Calculated properties

We ran r2SCAN meta-GGA on InGa5Bi6 (No. 156) (constrained to the InGa5Sb6 lattice) and found that its lowest optical phonon frequency at Γ (imaginary shown as negative) is 14.66 cm^-1.
We ran r2SCAN meta-GGA on Mg14CuSb (P-6m2) and found that its shortest Mg–Cu bond length is 3.01 angstrom, its nearest-neighbour spacing d(Mg–Mg) is 3.04 angstrom and its shortest Mg–Sb bond length is 3.13 angstrom.